DFT results

| crystal | space group | method | conventional cell volume [Å³] | number of formula units Z |
|---|---|---|---|---|
| CrPS4 | C2/m | r²SCAN+rVV10 | 218.8 | 2 |